{"compound": "Tl6SeI4", "space_group": "P4/mnc", "method": "PBE", "unit-cell volume (Z = 2) [Å³]": 913.2}
{"compound": "Al2Hg3Se6", "space_group": "R3", "method": "PBEsol", "cell volume (hexagonal axes, 33 atoms) [Å³]": 900.7, "volume per atom [Å³]": 27.29}
{"compound": "GaIn2AlPSb3", "space_group": "Pm", "method": "HISS+SOC", "unit-cell volume [Å³]": 233.1, "number of formula units Z": 1}
{"compound": "TiS2", "space_group": "Pbcn", "method": "PBEsol", "conventional cell volume (12 atoms) [Å³]": 218.8, "volume per atom [Å³]": 18.23}
{"compound": "MoW2Ta2", "space_group": "C2/m", "method": "EAM (force field)", "volume of the conventional unit cell (Z = 2) [Å³]": 165.6}
{"compound": "Ti3ZrSi4", "space_group": "Pm", "method": "HSE06", "unit cell volume [Å³]": 122.7, "number of atoms in the cell": 8, "volume per atom [Å³]": 15.34}
{"compound": "NbTi2N3", "space_group": "Immm", "method": "PW91", "unit cell volume (Z = 2) [Å³]": 121.0, "volume per atom [Å³]": 10.09}
{"compound": "CrAlPt2O8", "space_group": "Immm", "method": "r²SCAN+U", "conventional cell volume [Å³]": 240.7, "number of formula units Z": 2, "volume per atom [Å³]": 10.03}
{"compound": "Hg2Cu4SiGeS4Se4", "space_group": "P1", "method": "r2SCAN", "conventional cell volume [Å³]": 338.6, "number of formula units Z": 1}
{"compound": "ScGeTe", "space_group": "P4/nmm", "method": "optB88-vdW", "cell volume V [Å³]": 138.2, "number of formula units Z": 2}
{"compound": "Zn2Mg4S4TeSe", "space_group": "Cm", "method": "optB86b-vdW", "volume of the conventional unit cell (24 atoms) [Å³]": 570.7}
{"compound": "Sn2S3Se", "space_group": "Cm", "method": "PBE+D3(BJ)", "unit cell volume (12 atoms) [Å³]": 279.7}
{"compound": "Au3Co4YO12", "space_group": "Im-3", "method": "r²SCAN+U", "unit cell volume [Å³]": 391.6, "number of formula units Z": 2}
{"compound": "ZnBaOS", "space_group": "Cmcm", "method": "PBEsol+U", "unit cell volume (16 atoms) [Å³]": 303.1}
{"compound": "half-Heusler PtYbSb", "method": "HISS", "cell volume V (Z = 4) [Å³]": 288.6, "volume per atom [Å³]": 24.05}
{"compound": "MgIBr", "space_group": "C2/m", "method": "r²SCAN+rVV10", "cell volume V [Å³]": 367.4, "number of formula units Z": 4}